Electrons in K2PbBe2F8 (R-3m) was studied in HSE06 with spin–orbit coupling, where its 600 K Seebeck coefficient when doped to 1e+18 carriers per cubic centimeter equals -769 uV/K, its 600 K Seebeck coefficient when doped to 1e+19 carriers per cubic centimeter equals -570 uV/K, its 600 K Seebeck coefficient when doped to 1e+20 carriers per cubic centimeter equals -372 uV/K and its 600 K Seebeck coefficient when doped to 1e+21 carriers per cubic centimeter equals -171 uV/K. Holes in Ag5 P1 S4 Te2 (Amm2, #38) was studied in r2SCAN with spin–orbit coupling (remark: The undoped crystal's own electrons and holes change the coefficient by 10 μV/K or more up to 10²⁰ per cm³ at 300 K, up to 10²¹ at 600 K and up to 10²¹ at 900 K, and the second set's often at heavier doping and lower temperature too. Those values, of which some even have their sign reversed, hang on the overlap, and on giving electrons and holes the same relaxation time. r2SCAN can close a real gap. HSE06 gives these bands a gap of 0.16 eV), where its 600 K Seebeck coefficient when doped to 1e+18 carriers per cubic centimeter equals -92 uV/K, its 600 K Seebeck coefficient when doped to 1e+19 carriers per cubic centimeter equals -88 uV/K, its 600 K Seebeck coefficient when doped to 1e+20 carriers per cubic centimeter equals -39 uV/K and its 600 K Seebeck coefficient when doped to 1e+21 carriers per cubic centimeter equals 111 uV/K.